Simulation summary

1. TlPbSbBr6 (No. 149): PBEsol unit cell volume 334.2 Å³, number of atoms in the cell 9